Simulation summary

| crystal | symmetry | functional | volume of the unit cell (hexagonal axes) [Å³] | number of formula units Z | volume per atom [Å³] |
|---|---|---|---|---|---|
| rhombohedral KMnF$_{4}$ | R-3 | GGA-PBE | 884.5 | 9 | 16.38 |